First-principles data

With PBEsol+DMFT, we obtain for a neutral Cu interstitial defect (Cu_i) in Cr2MnGeS6 (#146) (30-atom supercell) a largest lasting moment of a d shell in the paramagnet of 4.630 μB and a largest instantaneous moment of a d shell of 4.673 μB.

Calculations on BaVCoP2 (I-4m2) with PBEsol+DMFT yield a largest lasting moment of a d shell in the paramagnet of 0.661 μB, a largest instantaneous moment of a d shell of 1.974 μB and a mass enhancement of the quasiparticles of 1.618.

Calculations on L12 Ru3Nb (#221) with PBEsol+DMFT yield a largest lasting moment of a d shell in the paramagnet of 0.159 μB, a largest instantaneous moment of a d shell of 1.701 μB and a mass enhancement of the quasiparticles of 1.204.

Calculations on Co8Fe4SiGe3 (#221) with PBEsol+DMFT yield a largest lasting moment of a d shell in the paramagnet of 2.548 μB and a largest instantaneous moment of a d shell of 2.737 μB.